DFT results

compound & space group & method & net magnetic moment [μB/formula unit] \\
\hline
Mn-In-Al compound MnInAl$_2$ & P4/nmm, #129 & r²SCAN & 0.33 \\
WTa$_2$Te$_2$Se$_4$ & P3m1, #156 & r2SCAN+rVV10 & 1.54 \\
NaBeN (sodium beryllium nitride) & P4/nmm, #129 & r²SCAN & 0.00 \\
CuSi$_4$P$_3$ & Cm, #8 & r²SCAN & 0.00 \\